Computed values

We ran r²SCAN on CeB6 (Pm-3m) and found that its volume of the unit cell (Z = 1) is 70.28 Å³. We ran MACE-MPA-0 (machine-learned potential) on PbZnSeTe (#160) and found that its conventional cell volume (hexagonal axes) is 368.7 Å³ and its number of atoms in the cell is 12. When Ta12AlSi5C6 (#189) is calculated with r²SCAN, the volume of the unit cell is 331.6 Å³ and the number of formula units Z is 1. When K2PdH6 (#225) is calculated with SOGGA, the unit-cell volume is 523.1 Å³ and the number of atoms in the cell is 36.